r2SCAN gives Cl<sub>2</sub>CuO<sub>2</sub>Sr<sub>2</sub> (I4/mmm) a C<sub>V</sub> at 50 K of 37.1 J/(mol K), a C<sub>V</sub> at 100 K of 93.8 J/(mol K), a C<sub>V</sub> at 200 K of 140.7 J/(mol K), a C<sub>V</sub> at 298 K of 156.8 J/(mol K), a C<sub>V</sub> at 600 K of 170.1 J/(mol K) and a C<sub>V</sub> at 1000 K of 172.9 J/(mol K).